Calculated properties

DFT-r2SCAN run on Ni3Sb in #59 finished: total magnetic moment = 0.00 μB/formula unit
DFT-PBEsol run on MnAg3 in #139 (remark: not the ground state) finished: total magnetic moment = 4.29 μB/formula unit
r²SCAN+rVV10 run on Cs2MnSnTe4 in #70 finished: total magnetic moment = 0.00 μB/formula unit
DFT-r2SCAN run on Ni3PdCu in C2/m finished: total magnetic moment = 2.35 μB/formula unit
PBE0 run on Sr2ThHfO6 in #146 finished: total magnetic moment = 0.00 μB/formula unit
DFT-r2SCAN run on Mg13Fe in C2/m finished: total magnetic moment = 0.00 μB/formula unit
DFT-r2SCAN run on ZrTi2Fe in #63 finished: total magnetic moment = 0.00 μB/formula unit
r²SCAN+U run on CuMg8Ni15O24 in #8 (remark: the magnetic order is undecided) finished: total magnetic moment = 1.00 μB/formula unit